DFT results

According to r2SCAN+D3(BJ), GaS (C2/m) has a mean S-site bond distance (CN = 3) of 2.337 Å.